Computed values

SnBa₂SbO₆ [R3m] / r2SCAN+rVV10 / conventional cell volume (hexagonal axes, 60 atoms) 874.8 Å³
MgScPd5Pt [I212121] / MACE-MPA-0 (machine-learned potential) / conventional cell volume (Z = 4) 515.8 Å³
SnGe₇As₈Se₈ [P2] / PET-OMat-S+D3(BJ) (machine-learned potential) / conventional cell volume 616.5 Å³ / number of formula units Z 1
spinel MnYb₂Se₄ / r²SCAN / conventional cell volume (Z = 8) 1505 Å³
Co₇Mn [P-6m2] / MEAM (force field) / conventional cell volume 88.82 Å³ / number of formula units Z 1 / volume per atom 11.10 Å³
rock-salt barium oxide [Fm-3m] / AM05 / conventional cell volume 169.4 Å³ / number of atoms in the cell 8
PdLaAsF [P4/nmm] / PET-MAD-S 1.6 (machine-learned potential) (remark: doubtful: it relaxed to a cell whose proportions differ from the given one's by over 8%) / conventional cell volume (Z = 2) 144.6 Å³
Al₃Ru₄Ti [I4/mmm] / r²SCAN / conventional cell volume 216.9 Å³ / number of formula units Z 2
SnHfS₄ [P3m1] / PBE+D3(BJ) / conventional cell volume 133.4 Å³ / number of formula units Z 1 / volume per atom 22.23 Å³
C₄₂F₂₈ [P-1] / r2SCAN+D3(BJ) / conventional cell volume 844.9 Å³ / number of atoms in the cell 70 / volume per atom 12.07 Å³
Hf₂ZrC₃ [P-3m1] / GGA-PBEsol / conventional cell volume (Z = 1) 74.30 Å³
Rh₃Te₄ [C2/m] / PET-MAD-S 1.6 (machine-learned potential) / conventional cell volume (14 atoms) 313.7 Å³
RhNaCs₂Cl₆ [Fm-3m] / r²SCAN / conventional cell volume (40 atoms) 1095 Å³
YCo2In [Pmma] / PET-OMat-S (machine-learned potential) / conventional cell volume (8 atoms) 143.6 Å³ / volume per atom 17.95 Å³
wurtzite InAs [P63mc] / GGA-PBE / conventional cell volume (Z = 2) 118.6 Å³
ZnGaNO [Pmc21] / r²SCAN / conventional cell volume 93.74 Å³ / number of atoms in the cell 8 / volume per atom 11.72 Å³
HgCd₄S₅ [I-4m2] / MACE-MPA-0 (machine-learned potential) / conventional cell volume 529.6 Å³ / number of atoms in the cell 20 / volume per atom 26.48 Å³
PtPdAs₄ [P2₁/c] / PET-OMAD-S (machine-learned potential) / conventional cell volume 215.2 Å³ / number of atoms in the cell 12
scheelite-type scandium vanadate / r2SCANh / conventional cell volume (Z = 4) 248.2 Å³
bromargyrite (silver bromide) / AM05 / conventional cell volume (8 atoms) 186.2 Å³ / volume per atom 23.28 Å³
C2MgN2Se2 [P21/c] / PET-OMAD-S+D3(BJ) (machine-learned potential) / conventional cell volume 246.2 Å³ / number of atoms in the cell 14
Ga₃AlCa₄Si₄H₄ [P3m1] / GGA-PBEsol / conventional cell volume 264.8 Å³ / number of atoms in the cell 16
MAX-phase GaV₂N / r²SCAN / conventional cell volume (8 atoms) 93.28 Å³
Cd2STe [Pmn21] / GGA-PBEsol / conventional cell volume (8 atoms) 232.9 Å³ / volume per atom 29.11 Å³